DFT results

ScTi4N5 (Immm) was studied in anisotropic Eliashberg theory in r2SCAN, where its anisotropic Migdal–Eliashberg critical temperature Tc (r²SCAN, SOC-corrected where applicable) equals 8.9 K. Cu3GeSe4 (I-42m) was studied in anisotropic Eliashberg theory in r2SCAN, where its anisotropic Migdal–Eliashberg critical temperature Tc (r²SCAN, SOC-corrected where applicable) equals 0.0 K. ScNb2C2N (I4/mmm) (spin-orbit: if heavy) was studied in anisotropic Eliashberg theory in r2SCAN, where its anisotropic Migdal–Eliashberg critical temperature Tc (r²SCAN, SOC-corrected where applicable) equals 7.5 K. CuAs (P63/mmc) was studied in anisotropic Eliashberg theory in r2SCAN, where its anisotropic Migdal–Eliashberg critical temperature Tc (r²SCAN, SOC-corrected where applicable) equals 5.2 K. Within anisotropic Eliashberg theory in r2SCAN, La3ZnO (Cmcm) (spin-orbit: if heavy) is found to have an anisotropic Migdal–Eliashberg critical temperature Tc (r²SCAN, SOC-corrected where applicable) of 2.9 K.